CuAl2Cr3Se8 in #160
functional: DFT-r2SCAN
occupied Se 4p band centre relative to the VBM: -3.21 eV

Cs2NbI4Br2 in #139
functional: r2SCAN+rVV10
occupied Br 4p band centre relative to the VBM: -3.20 eV

C18H9Cl3FeI2 in #2
functional: r2SCAN+rVV10
occupied I 5p band centre relative to the VBM: -2.79 eV
Cl 3p orbital occupancy per atom: 5.0
occupied Cl 3p band centre relative to the VBM: -4.52 eV

BaLaAuSe3 in #63
functional: r2SCAN+rVV10
occupied Au 5d band centre relative to the VBM: -3.62 eV
Se 4p orbital occupancy per atom: 4.9
occupied Se 4p band centre relative to the VBM: -2.25 eV

CaLaAgTe3 in #11
functional: r2SCAN+rVV10
occupied Te 5s band centre relative to the VBM: -10.55 eV
Te 5p orbital occupancy per atom: 4.8
occupied Te 5p band centre relative to the VBM: -2.03 eV

Pb5S2I6 in #12
functional: r2SCAN+rVV10
occupied I 5p band centre relative to the VBM: -1.57 eV

CuPaS3 in #63
functional: DFT-r2SCAN
occupied S 3p band centre relative to the VBM: -3.65 eV

AgCrHfS4 in #8
functional: DFT-r2SCAN
occupied S 3p band centre relative to the VBM: -3.05 eV

Rb2PbI2Br2 in #139
functional: r2SCAN+rVV10
occupied I 5p band centre relative to the VBM: -1.22 eV
Br 4p orbital occupancy per atom: 5.5
occupied Br 4p band centre relative to the VBM: -2.64 eV

NaSbSeS in R3m
functional: DFT-r2SCAN
occupied S 3p band centre relative to the VBM: -2.50 eV

K2CaCeTe4 in #10
functional: r2SCAN+rVV10
occupied Te 5s band centre relative to the VBM: -9.67 eV
Te 5p orbital occupancy per atom: 4.9
occupied Te 5p band centre relative to the VBM: -1.21 eV

AgMg2GaSe4 in #121
functional: r2SCAN+rVV10
occupied Se 4p band centre relative to the VBM: -2.20 eV

AgGeTe3 in #9
functional: r2SCAN+rVV10
occupied Te 5s band centre relative to the VBM: -11.08 eV
Te 5p orbital occupancy per atom: 4.2
occupied Te 5p band centre relative to the VBM: -2.67 eV

K6InS4Cl in #186
functional: r2SCAN+rVV10
occupied S 3p band centre relative to the VBM: -0.66 eV
Cl 3p orbital occupancy per atom: 5.8
occupied Cl 3p band centre relative to the VBM: -1.93 eV

BaPmAgTe3 in #63
functional: r2SCAN+rVV10
occupied Te 5s band centre relative to the VBM: -10.67 eV
Te 5p orbital occupancy per atom: 4.9
occupied Te 5p band centre relative to the VBM: -2.16 eV

CsPb2InBr8 in #2
functional: r2SCAN+rVV10
occupied In 5s band centre relative to the VBM: -5.78 eV
In 5p orbital occupancy per atom: 1.5
Br 4p orbital occupancy per atom: 5.4
occupied Br 4p band centre relative to the VBM: -1.45 eV

Cs2ZrAs2 in #72
functional: r2SCAN+rVV10
occupied As 4p band centre relative to the VBM: -1.61 eV

SrGdCuTe2S in #63
functional: r2SCAN+rVV10
occupied Te 5s band centre relative to the VBM: -10.88 eV
Te 5p orbital occupancy per atom: 4.8
occupied Te 5p band centre relative to the VBM: -2.40 eV
S 3p orbital occupancy per atom: 5.0
occupied S 3p band centre relative to the VBM: -3.64 eV

NaTlCd2Br6 in #15
functional: r2SCAN+rVV10
occupied Br 4p band centre relative to the VBM: -1.82 eV

Hg3In4I4 in P-1
functional: r2SCAN+rVV10
occupied I 5p band centre relative to the VBM: -2.68 eV

La(SeH)2Cl in #11
functional: DFT-r2SCAN
occupied Se 4p band centre relative to the VBM: -2.29 eV
Cl 3p orbital occupancy per atom: 5.4
occupied Cl 3p band centre relative to the VBM: -3.44 eV

RbPaSeS2 in #123
functional: r2SCAN+rVV10
occupied Se 4p band centre relative to the VBM: -1.81 eV
S 3p orbital occupancy per atom: 4.5
occupied S 3p band centre relative to the VBM: -2.19 eV

Tl2CdSnTe4 in #121
functional: r2SCAN+rVV10
occupied Sn 5s band centre relative to the VBM: -8.03 eV
Sn 5p orbital occupancy per atom: 2.3
Te 5s orbital occupancy per atom: 1.8
occupied Te 5s band centre relative to the VBM: -10.84 eV
Te 5p orbital occupancy per atom: 4.5
occupied Te 5p band centre relative to the VBM: -2.16 eV

NiAlCr4S8 in #216
functional: DFT-r2SCAN
occupied S 3p band centre relative to the VBM: -3.78 eV